We ran r2SCAN + SOC on K₃HTe (Pm-3m, no. 221) and found that its valence split off energy is 0.68 eV, its valence spin splitting is 0.00 meV, its valence spin splitting coefficient α is 0.00 eV Å, its conduction split off energy is 0.005 eV and its conduction spin splitting is 0.00 meV. We ran r2SCAN on LiLa(CO₃)₂ (C2/c, no. 15) (at a temperature of 300 K) and found that its cubic forces at classical thermal displacements percent of harmonic is 13. We ran r2SCAN+U+rVV10 on ZnCr₂F₁₂ (P-1, no. 2) and found that its mean spins with what they induce (Cr) is 1 μB. We ran r2SCAN on ordered TiGa₀.₂₅Al₀.₇₅ (Pmmm, no. 47) and found that its log moment slope with log volume is 7.84 and its hydrostatic bulk modulus is 119 GPa. When Hf₃Ag₅ (P4/mmm, no. 123) is calculated with r2SCAN, the resistivity times mean free path along worst axis is 17.5 ×10⁻¹⁶ Ω m². We ran r2SCAN+rVV10 on MgPaI₆ (C2/m, no. 12) and found that its net moment is 0.12 μB per atom. When amorphous Hf0.8Ga0.2O1.9 on InAlAs2 is calculated with r2SCAN (remark: a learned potential made the glass; this method failed its lab check), the insulator density is 8.430 g/cm³ and the insulator's optical permittivity is 4.051. We ran r2SCAN+U on Na₃Cr₂MoO₆ (C2/m, no. 12) and found that its field gradient Vzz (Cr) is 0.45 ×10²¹ V/m², its field gradient's asymmetry (Cr) is 0.21, its quadrupole coupling size (Cr) is 1.62 MHz, its highest NQR line (Cr) is 0.815 MHz, its field gradient Vzz (Mo) is 2.66 ×10²¹ V/m² and its field gradient's asymmetry (Mo) is 0.11. We ran r2SCAN on ordered CaGa₀.₅Al₁.₅ (R-3m, no. 166) and found that its field gradient Vzz (Ca) is -0.42 ×10²¹ V/m², its field gradient's asymmetry (Ca) is 0.00, its quadrupole coupling size (Ca) is 0.413 MHz, its highest NQR line (Ca) is 0.088 MHz, its field gradient Vzz (Ga) is 2.65 ×10²¹ V/m² and its field gradient's asymmetry (Ga) is 0.00. When EuPS₃ (P2₁/c, no. 14) is calculated with HSE06, the calculated band gap is 2.75 eV. When Sc₂HfSe₄ (Cmmm, no. 65) is calculated with HSE06, the calculated band gap is 0.00 eV. When mobile holes (h⁺) in ZnSnAsP (R3m, no. 160) is calculated with HSE06 + SOC, the highest power factor over relaxation time (300 K) is 8.4 ×10¹⁰ W/(m K² s), the highest power factor over relaxation time (600 K) is 25 ×10¹⁰ W/(m K² s) and the highest power factor over relaxation time (900 K) is 43 ×10¹⁰ W/(m K² s). When AgCuSn2Se4 (Fmm2) is calculated with r2SCAN+rVV10, the interband ε2 (3 eV) is 6.6 and the interband ε2 (5 eV) is 9.3. When Cu8SeS5 (F-43m) is calculated with r2SCAN, the energy of formation is -0.20 eV per atom. We ran TM on WTi₃C₄ (Amm2, no. 38) and found that its density of states within about 0.2 eV of the Fermi level is 0.419 states/eV per atom. When CuBSe₂ (C2/m, no. 12) is calculated with r2SCAN + SOC (remark: The undoped crystal's own electrons and holes change the coefficient by 10 μV/K or more up to 10²¹ per cm³ at 300 K, up to 10²¹ at 600 K and up to 10²¹ at 900 K, and the second set's often at heavier doping and lower temperature too. Those values hang on the overlap, and on giving electrons and holes the same relaxation time. r2SCAN can close a real gap), the undoped conductivity over relaxation time (300 K) is 130 ×10¹⁸ per Ω m s, the undoped conductivity over relaxation time (600 K) is 130 ×10¹⁸ per Ω m s and the undoped conductivity over relaxation time (900 K) is 140 ×10¹⁸ per Ω m s.